First-principles data

crystal, space group, system, method, remark, result
Zr₄Pt, "I4/m, No. 87", -, r2SCAN meta-GGA, -, N(EF) with SOC 0.87 per eV per atom; cohesive energy Ec including the spin-orbit interaction 5.93 eV/atom
KLaSiSe₄, "P2₁, No. 4", -, r2SCAN and r2SCAN+rVV10, -, "refractive index n for polarisation along θ = 3° from z, φ = 0° from x 2.063; nb 2.319; refractive index n for polarisation along θ = 87° from z, φ = 180° from x 2.352"
Ti3Rh2Pt, Cmmm, -, r2SCAN meta-GGA, -, Ti–Rh nearest-neighbor distance 2.70 Å; Ti–Pt nearest-neighbor distance 2.72 Å
SrCaIr₂O₆, "C2/m, No. 12", -, optB86b-vdW, -, magnetic moment per atom 0.07 μB per atom
ordered CoSb₀.₅As₀.₅, "Pmmn, No. 59", -, r2SCAN meta-GGA, -, modulus of rigidity 73.5 GPa; Young's modulus (Y) 185 GPa; Poisson ratio 0.26; calculated density 8.67 g/cm3; modulus of hydrostatic compression 125 GPa; universal anisotropy 0.39
KLiTeI₆, "P312, No. 149", -, r2SCAN shifted to the HSE06 gap + spin-orbit coupling, -, theoretical absorption onset energy minus bandgap 0.03 eV; optical absorption edge at 10 μm⁻¹ (direct transitions only) 2.24 eV; coefficient of direct absorption for 589 nm light 2.1 per μm; ideal solar conversion efficiency of a 0.5 micron thick PV cell without phonon-assisted absorption 20.2 %
InCrSe₂, "R3m, No. 160", -, HSE06 hybrid DFT, -, theoretical band gap Eg 0.00 eV
CaSc₃Se₄, "Cmmm, No. 65", -, r2SCAN meta-GGA, "metallic, and in good metals electrons carry most of the heat", "K/G 1.70; longitudinal elastic wave velocity (vl) 5.39 km s⁻¹; shear sound velocity 3.09 km s⁻¹; average sound velocity 3.44 km s⁻¹; Debye temperature TD 368 K; κL,min 0.83 W/(m·K)"
CaMg3Cu, Pnma, -, r2SCAN meta-GGA, -, magnetic moment per atom 0.00 μB per atom
LaMgPdGe2, I-4m2, -, r2SCAN meta-GGA, -, lanthanum 5d density of states at the Fermi energy per eV per lanthanum atom 0.44; lanthanum 4f density of states at the Fermi energy per eV per lanthanum atom 0.071; palladium 4d density of states at the Fermi energy per eV per palladium atom 0.17; germanium 4s density of states at the Fermi energy per eV per germanium atom 0.020; germanium 4p density of states at the Fermi energy per eV per germanium atom 0.25
AgMg₃(CO₃)₄, "C2, No. 5", temperature: 300 K, r2SCAN meta-GGA, -, median phonon MFP for thermal transport 17 nm; median speed of heat-carrying phonons 3.1 km s⁻¹; median relaxation time of heat-carrying phonons 5.5 ps
Sr2GeO4, Ama2, -1% biaxial strain in the (010) plane, r2SCAN meta-GGA, -, static relative permittivity 12.0
Hf₂ON₂, "P1, No. 1", -, r2SCAN shifted to the HSE06 gap, -, refractive index n (λ → ∞) 2.48; electronic part of the relative permittivity (εel) 6.17; n(589 nm) 2.58; birefringence Δn at long wavelengths 0.029; birefringence value (Δn) at λ = 589 nm 0.032; Abbe coefficient 20
Sc₂SeS₂, "Immm, No. 71", -, Boltzmann equation in r2SCAN, -, "r2SCAN BTE lattice thermal conductivity at 300 K, averaged over x, y and z 9.84 W/(m·K); lattice thermal conductivity along the least conductive direction at 300 K (BTE, r2SCAN) 7.31 W/(m·K); lattice thermal conductivity anisotropy ratio κ_max/κ_min at 300 K (BTE, r2SCAN) 1.71; r2SCAN BTE mode-averaged phonon linewidth normalized by frequency at 300 K 1.40 %; relative coherence contribution to the lattice thermal conductivity at 300 K (BTE, r2SCAN) 1.48 %"
LaAuZnIn, "F4̄3m, No. 216", -, r2SCAN meta-GGA, -, modulus of rigidity 22.4 GPa; Young's modulus (Y) 61.0 GPa; Poisson ratio 0.36; calculated density 9.46 g/cm3; modulus of hydrostatic compression 74.8 GPa; universal anisotropy 0.00
Ag₂FeSn₃Se₈, "R3̄m, No. 166", -, r2SCAN meta-GGA, -, per-atom electron population of the occupied Sn(5p) states 2.0; per-atom electron population of the occupied Se(4p) states 4.6; Se 4p-band center vs. EF (occupied states) -3.02 eV
Li3Sr2CaBi3, P63/mcm, -, r2SCAN+rVV10, -, bulk modulus B0 34 GPa
Cs₂PbCl₂At₂, "I4/mmm, No. 139", -, r2SCAN meta-GGA, -, cell volume per atom 45.7 Å3/atom
CsV(SO₄)₂, "P3̄, No. 147", -, r2SCAN+U, -, per-atom electron population of the occupied O(2p) states 4.9; occupied O 2p band centre relative to the VBM -4.22 eV
ordered In₀.₇₅Ga₀.₂₅P, "P4̄3m, No. 215", "indium vacancy (VIn), growth conditions giving the lowest defect formation energy", r2SCAN with HSE06 band edges, further charges may be stable, defect formation energy at the valence band maximum (q = -3) 6.25 eV
RbPbPS₄, "Pnma, No. 62", -, r2SCAN+rVV10, has imaginary modes, most negative phonon frequency -34 cm-1; maximum phonon frequency 586 cm-1; highest zone-centre LO frequency 585 cm-1
TiMoCN, "Pmm2, No. 25", -, MACE-MPA-0 (machine-learned potential), -, lowest optical phonon frequency at Γ (imaginary shown as negative) 155.6 cm-1
MnSe₂, "P6₃/mmc, No. 194", constrained to the VSe₂ lattice, r2SCAN+SOC, -, theoretical band gap Eg 0.00 eV
C16H22Br6F2As2Sn, P-1, -, r2SCAN+D3(BJ), doubtful, mh* (harmonic average over directions) 4.062 m_0